DFT results

According to r2SCAN meta-GGA, Y3MgSc3S8 (R-3m) has a field gradient Vzz (Sc) of 0.15 ×10²¹ V/m², a field gradient's asymmetry (Sc) of 0.44, a quadrupole coupling size (Sc) of 0.790 MHz and a highest NQR line (Sc) of 0.166 MHz.
According to r2SCAN meta-GGA, Sr2Rh4InBi3 (P-4m2) has a field gradient Vzz (Sr) of -0.83 ×10²¹ V/m², a field gradient's asymmetry (Sr) of 0.62, a quadrupole coupling size (Sr) of 6.14 MHz, a highest NQR line (Sr) of 0.990 MHz, a field gradient Vzz (In) of -4.07 ×10²¹ V/m² and a field gradient's asymmetry (In) of 0.00.
At the r2SCAN+rVV10 level, C14H24Si2 (C2/m) shows a field gradient Vzz (Si) of 3.36 ×10²¹ V/m² and a field gradient's asymmetry (Si) of 0.06.
At the r2SCAN+rVV10 level, La6RuIr2Br3 (C2/m) shows a field gradient Vzz (Ru) of -7.22 ×10²¹ V/m², a field gradient's asymmetry (Ru) of 0.06, a quadrupole coupling size (Ru) of 80.3 MHz and a highest NQR line (Ru) of 24.1 MHz.
According to r2SCAN meta-GGA, HfTaC2 (P4/mmm) has a field gradient Vzz (Hf) of 1.90 ×10²¹ V/m², a field gradient's asymmetry (Hf) of 0.00, a quadrupole coupling size (Hf) of 155 MHz, a highest NQR line (Hf) of 33.1 MHz, a field gradient Vzz (Ta) of -7.52 ×10²¹ V/m² and a field gradient's asymmetry (Ta) of 0.00.
According to r2SCAN+rVV10, Y3Ag4InS8 (R-3m) has a field gradient Vzz (Y) of 2.79 ×10²¹ V/m², a field gradient's asymmetry (Y) of 0.34, a field gradient Vzz (In) of 0.70 ×10²¹ V/m², a field gradient's asymmetry (In) of 0.39, a quadrupole coupling size (In) of 13.0 MHz and a highest NQR line (In) of 2.14 MHz.
At the r2SCAN+rVV10 level, BaAgAuBi2 (P21/m) shows a field gradient Vzz (Ba) of -2.20 ×10²¹ V/m², a field gradient's asymmetry (Ba) of 0.60, a quadrupole coupling size (Ba) of 12.6 MHz, a highest NQR line (Ba) of 6.64 MHz, a field gradient Vzz (Ag) of -3.23 ×10²¹ V/m² and a field gradient's asymmetry (Ag) of 0.47.
According to r2SCAN+rVV10, Na3AcS3 (R-3) has a field gradient Vzz (S) of -1.30 ×10²¹ V/m², a field gradient's asymmetry (S) of 0.91, a quadrupole coupling size (S) of 2.18 MHz and a highest NQR line (S) of 1.23 MHz.
At the r2SCAN+rVV10 level, RbLiPbI4 (P21/m) shows a field gradient Vzz (Rb) of -2.40 ×10²¹ V/m², a field gradient's asymmetry (Rb) of 0.31, a quadrupole coupling size (Rb) of 7.76 MHz, a highest NQR line (Rb) of 3.94 MHz, a field gradient Vzz (Li) of -0.014 ×10²¹ V/m² and a field gradient's asymmetry (Li) of 0.78.
According to r2SCAN meta-GGA, Sr2NiPdIn4 (Amm2) has a field gradient Vzz (Ni) of -2.59 ×10²¹ V/m², a field gradient's asymmetry (Ni) of 0.33, a quadrupole coupling size (Ni) of 10.1 MHz, a highest NQR line (Ni) of 5.16 MHz, a field gradient Vzz (Pd) of 7.50 ×10²¹ V/m² and a field gradient's asymmetry (Pd) of 0.11.
According to r2SCAN+rVV10, CuAlI2Br2 (C2) has a field gradient Vzz (Br) of 26.2 ×10²¹ V/m², a field gradient's asymmetry (Br) of 0.72, a quadrupole coupling size (Br) of 196 MHz and a highest NQR line (Br) of 106 MHz.
At the r2SCAN+rVV10 level, Ba2SrTe3 (P-3m1) shows a field gradient Vzz (Ba) of -0.74 ×10²¹ V/m², a field gradient's asymmetry (Ba) of 0.00, a quadrupole coupling size (Ba) of 4.25 MHz, a highest NQR line (Ba) of 2.12 MHz, a field gradient Vzz (Sr) of 0.69 ×10²¹ V/m² and a field gradient's asymmetry (Sr) of 0.00.
At the r2SCAN+rVV10 level, Li2YAcTe4 (P2/m) shows a field gradient Vzz (Y) of -0.98 ×10²¹ V/m², a field gradient's asymmetry (Y) of 0.51, a field gradient Vzz (Ac) of -3.78 ×10²¹ V/m² and a field gradient's asymmetry (Ac) of 0.86.
At the r2SCAN meta-GGA level, Ba2BiGa11O20 (Cm) shows a field gradient Vzz (Bi) of -54.2 ×10²¹ V/m², a field gradient's asymmetry (Bi) of 0.10, a quadrupole coupling size (Bi) of 553 MHz and a highest NQR line (Bi) of 92.0 MHz.
According to r2SCAN meta-GGA, TiFe6Al (P4/mmm) has a field gradient Vzz (Ti) of -1.45 ×10²¹ V/m², a field gradient's asymmetry (Ti) of 0.00, a quadrupole coupling size (Ti) of 8.68 MHz, a highest NQR line (Ti) of 1.86 MHz, a field gradient Vzz (Al) of -0.14 ×10²¹ V/m² and a field gradient's asymmetry (Al) of 0.00.
At the r2SCAN+rVV10 level, CuC4ONH7Cl (C2/m) shows a field gradient Vzz (Cl) of -8.93 ×10²¹ V/m², a field gradient's asymmetry (Cl) of 0.17, a quadrupole coupling size (Cl) of 17.6 MHz and a highest NQR line (Cl) of 8.87 MHz.
At the r2SCAN meta-GGA level, Y2Fe2Rh2IrB4 (Fmmm) shows a field gradient Vzz (Y) of -7.07 ×10²¹ V/m², a field gradient's asymmetry (Y) of 0.77, a field gradient Vzz (Rh) of 7.32 ×10²¹ V/m² and a field gradient's asymmetry (Rh) of 0.07.
At the r2SCAN meta-GGA level, K2ThSi3O9 (P63/m) shows a field gradient Vzz (K) of 2.57 ×10²¹ V/m², a field gradient's asymmetry (K) of 0.00, a quadrupole coupling size (K) of 3.74 MHz, a highest NQR line (K) of 1.87 MHz, a field gradient Vzz (Th) of 6.08 ×10²¹ V/m² and a field gradient's asymmetry (Th) of 0.00.
According to r2SCAN meta-GGA, Eu3Ga2P4 (C2/c) has a field gradient Vzz (Ga) of 1.25 ×10²¹ V/m², a field gradient's asymmetry (Ga) of 0.87, a quadrupole coupling size (Ga) of 5.16 MHz and a highest NQR line (Ga) of 2.89 MHz.
At the r2SCAN meta-GGA level, LiCmTiO4 (P4/nmm) shows a field gradient Vzz (Li) of 0.193 ×10²¹ V/m², a field gradient's asymmetry (Li) of 0.00, a quadrupole coupling size (Li) of 0.187 MHz, a highest NQR line (Li) of 0.094 MHz, a field gradient Vzz (Ti) of 2.96 ×10²¹ V/m² and a field gradient's asymmetry (Ti) of 0.00.
According to r2SCAN meta-GGA, Zn5Al3 (R-3m) has a field gradient Vzz (Al) of 0.62 ×10²¹ V/m², a field gradient's asymmetry (Al) of 0.66, a quadrupole coupling size (Al) of 2.20 MHz and a highest NQR line (Al) of 0.617 MHz.
According to r2SCAN meta-GGA, ScNi8P2 (C2/m) has a field gradient Vzz (Sc) of -1.34 ×10²¹ V/m², a field gradient's asymmetry (Sc) of 0.92, a quadrupole coupling size (Sc) of 7.12 MHz, a highest NQR line (Sc) of 1.39 MHz, a field gradient Vzz (P) of 1.54 ×10²¹ V/m² and a field gradient's asymmetry (P) of 0.85.
According to r2SCAN+U+rVV10, Na2MnAuBr6 (P1) has a field gradient Vzz (Mn) of -1.43 ×10²¹ V/m², a quadrupole coupling size (Mn) of 11.4 MHz and a highest NQR line (Mn) of 3.37 MHz.
At the r2SCAN meta-GGA level, K3InV2O8 (P-3m1) shows a field gradient Vzz (In) of -1.39 ×10²¹ V/m², a field gradient's asymmetry (In) of 0.00, a quadrupole coupling size (In) of 25.9 MHz, a highest NQR line (In) of 4.32 MHz, a field gradient Vzz (V) of -3.09 ×10²¹ V/m² and a field gradient's asymmetry (V) of 0.00.
At the r2SCAN+rVV10 level, RbYZnCl6 (P-31c) shows a field gradient Vzz (Zn) of -0.44 ×10²¹ V/m², a field gradient's asymmetry (Zn) of 0.00, a quadrupole coupling size (Zn) of 1.31 MHz, a highest NQR line (Zn) of 0.393 MHz, a field gradient Vzz (Cl) of -5.62 ×10²¹ V/m² and a field gradient's asymmetry (Cl) of 0.95.
At the r2SCAN+rVV10 level, C6H8CdCl2N2 (P21/m) shows a field gradient Vzz (N) of -6.59 ×10²¹ V/m², a field gradient's asymmetry (N) of 0.36, a quadrupole coupling size (N) of 3.26 MHz, a highest NQR line (N) of 2.74 MHz, a field gradient Vzz (Cd) of -4.99 ×10²¹ V/m² and a field gradient's asymmetry (Cd) of 0.93.
According to r2SCAN+rVV10, Hg3CdS4 (Pmn21) has a field gradient Vzz (Cd) of 0.28 ×10²¹ V/m² and a field gradient's asymmetry (Cd) of 0.36.
According to r2SCAN+rVV10, NaPbZnCl5 (C2/c) has a field gradient Vzz (Zn) of -1.99 ×10²¹ V/m², a field gradient's asymmetry (Zn) of 0.72, a quadrupole coupling size (Zn) of 5.87 MHz and a highest NQR line (Zn) of 1.63 MHz.
At the r2SCAN+rVV10 level, YHgTe2 (P-1) shows a field gradient Vzz (Y) of 3.15 ×10²¹ V/m² and a field gradient's asymmetry (Y) of 0.29.
At the r2SCAN+rVV10 level, MnGeS3 (P21/c) shows a field gradient Vzz (Mn) of -3.62 ×10²¹ V/m², a field gradient's asymmetry (Mn) of 0.61, a quadrupole coupling size (Mn) of 28.9 MHz, a highest NQR line (Mn) of 8.16 MHz, a field gradient Vzz (Ge) of -2.45 ×10²¹ V/m² and a field gradient's asymmetry (Ge) of 0.97.
At the r2SCAN+U level, NiAu2GaO4 (P-3m1) shows a field gradient Vzz (Ni) of -1.07 ×10²¹ V/m², a quadrupole coupling size (Ni) of 4.19 MHz, a highest NQR line (Ni) of 2.12 MHz, a field gradient Vzz (Ga) of 3.66 ×10²¹ V/m² and a field gradient's asymmetry (Ga) of 0.08.
At the r2SCAN meta-GGA level, Hf6CO (P-31c) shows a field gradient Vzz (O) of 0.10 ×10²¹ V/m², a field gradient's asymmetry (O) of 0.00, a quadrupole coupling size (O) of 0.063 MHz and a highest NQR line (O) of 0.019 MHz.